Computed values

When SrGa2PtO6 [R-3] is calculated with HSE06+BSE, the binding energy of the first direct exciton is 2.290 eV, the energy of the lowest optically active exciton is 3.908 eV and the onset energy of strong light absorption (abs. coeff. 10/μm) is 3.910 eV.
When C2H12Ga2N2 [P21/c] is calculated with HSE06+BSE, the binding energy of the first direct exciton is 1.280 eV, the energy of the lowest optically active exciton is 4.960 eV and the index of refraction at 589 nm (excitons included) is 1.811.
When Ca1 O8 S2 Sr1 [R-3] (uniaxially strained by +1.6% along [0001], zero transverse strain) is calculated with HSE06+BSE, the binding energy of the first direct exciton is 1.147 eV and the index of refraction at 589 nm (excitons included) is 1.704.
We ran G0W0+BSE on Cs2 F5 O1 P1 [I4mm] and found that its binding energy of the first direct exciton is 1.862 eV, its energy of the lowest optically active exciton is 6.208 eV and its index of refraction at 589 nm (excitons included) is 1.450.
When potassium hexafluoroarsenate [R-3] (uniaxially strained by +3% along [0001], zero transverse strain) is calculated with HSE06+BSE, the binding energy of the first direct exciton is 3.657 eV, the energy of the lowest optically active exciton is 5.676 eV and the index of refraction at 589 nm (excitons included) is 1.467.
When F1 Se1 Zn1 [C2] is calculated with HSE06+BSE, the binding energy of the first direct exciton is 1.038 eV and the energy of the lowest optically active exciton is 1.918 eV.
We ran HSE06+BSE on ecandrewsite (zinc metatitanate) (uniaxial strain ∥ [0001]: +0.75%) and found that its binding energy of the first direct exciton is 0.413 eV, its energy of the lowest optically active exciton is 4.399 eV and its index of refraction at 589 nm (excitons included) is 2.401.
We ran HSE06+BSE on RbBrF2 [R-3m] and found that its binding energy of the first direct exciton is 3.990 eV.
When tin dioxide [P6222] is calculated with G0W0+BSE, the binding energy of the first direct exciton is 0.987 eV, the energy of the lowest optically active exciton is 3.695 eV and the index of refraction at 589 nm (excitons included) is 1.738. When SnO2 (P42/mnm) is measured, the refractive index is 1.997 (at 589 nm). When SnO2 (rutile, P42/mnm) is measured, the exciton binding energy is 0.033 eV (single crystal, 1.3 K, Rydberg of series n = 2 to 5, exciton absorption series).
We ran HSE06+BSE on Cs1 O8 Rb1 S2 Sr1 [R3m] and found that its binding energy of the first direct exciton is 1.103 eV and its index of refraction at 589 nm (excitons included) is 1.689.
When O6 S2 Zr1 [P-3m1] (at the lattice parameters of ZrSe2O6) is calculated with G0W0+BSE, the binding energy of the first direct exciton is 0.821 eV, the energy of the lowest optically active exciton is 4.612 eV and the index of refraction at 589 nm (excitons included) is 1.938.
When magnesium orthosilicate [P-3m1] (biaxial ε∥ = -2.4%, (0001) plane) is calculated with HSE06+BSE, the binding energy of the first direct exciton is 0.756 eV and the index of refraction at 589 nm (excitons included) is 1.719. In experiments on unstrained Mg2SiO4 (forsterite), the refractive index is 1.67 (at 589 nm, single value for birefringent crystal).